Computed values

According to r2SCAN, neutral Ir on the Sn site (4-fold site) in Sr2Ir4ZnSn3 in P-4m2, No. 115 (periodic cell with 30 atoms) has a mean density of states in a window of roughly ±0.4 eV centred on EF of 0.454 states/eV per atom.
At the r2SCAN level, TiWCo5RuAl4 in Pmmm, No. 47 shows a mean density of states in a window of roughly ±0.4 eV centred on EF of 0.324 states/eV per atom, a spin polarization P close to the Fermi level of 57.76 % and a maximum local spin moment of 0.961 μ_B.
At the r2SCAN level, RuIrO4 in Pmn21, No. 31 ((001)-plane biaxial strain: -1.2%) (remark: doubtful: the average over energy may be far from the value at the Fermi level itself, and can even change the other way) shows a mean density of states in a window of roughly ±0.4 eV centred on EF of 0.486 states/eV per atom.
At the r2SCAN level, Rh5Fe in P4/mmm shows a mean density of states in a window of roughly ±0.4 eV centred on EF of 1.207 states/eV per atom and a maximum local spin moment of 3.092 μ_B.
At the HSE06 level, Y3Sc2SiTe5 in C2/m (-1.6% biaxial strain in the (010) plane) shows a mean density of states in a window of roughly ±0.4 eV centred on EF of 0.236 states/eV per atom, an E_strain of 6.640 meV atom⁻¹ and an average in-plane stress (tensile positive) of -2.386 GPa.
According to HISS, Ti2W7 in P-3m1, No. 164 has a mean density of states in a window of roughly ±0.4 eV centred on EF of 0.561 states/eV per atom.
At the LDA level, 2H-gold shows a mean density of states in a window of roughly ±0.4 eV centred on EF of 0.300 states/eV per atom, a GH of 29.94 GPa, a Hill-averaged Young's modulus of 84.95 GPa, a stiffness matrix element C11 of 216.4 GPa, a stiffness matrix element C12 of 172.7 GPa and a stiffness matrix element C13 of 132.8 GPa. As measured, Au (Fm-3m) has a Young's modulus of 82.7 GPa (wrought). As measured, Au (fcc, Fm-3m) has a shear modulus of 28 GPa (polycrystal).
At the LDA level, AgCuSb in F-43m, No. 216 shows a mean density of states in a window of roughly ±0.4 eV centred on EF of 0.354 states/eV per atom.
At the TM level, Ti7Cr6 in R-3m shows a mean density of states in a window of roughly ±0.4 eV centred on EF of 1.241 states/eV per atom.
At the LDA level, Ru5Si in P2/m shows a mean density of states in a window of roughly ±0.4 eV centred on EF of 1.048 states/eV per atom.
At the MS0 level, DyOs2Si2 in I4/mmm, No. 139 shows a mean density of states in a window of roughly ±0.4 eV centred on EF of 1.079 states/eV per atom, a spin polarization P close to the Fermi level of -45.88 % and a maximum local spin moment of 4.522 μ_B.
At the HSE06 level, a neutral Ru self-interstitial in RuAgSn4 in Fmmm, No. 69 (periodic cell with 24 atoms) shows a mean density of states in a window of roughly ±0.4 eV centred on EF of 0.270 states/eV per atom.
At the HSE06 level, Rh3Bi2S2 in R-3m, No. 166 shows a mean density of states in a window of roughly ±0.4 eV centred on EF of 0.466 states/eV per atom.
According to HSE06, MoTa4NbC6 in P3m1 has a mean density of states in a window of roughly ±0.4 eV centred on EF of 0.303 states/eV per atom.
At the LDA level, La2YNi2B2N3 in I4/mmm, No. 139 shows a mean density of states in a window of roughly ±0.4 eV centred on EF of 0.391 states/eV per atom.
According to HSE06, a neutral Te-site vacancy in Sc5SbTe4 in I4/m, No. 87 (periodic cell with 30 atoms) has a mean density of states in a window of roughly ±0.4 eV centred on EF of 0.473 states/eV per atom.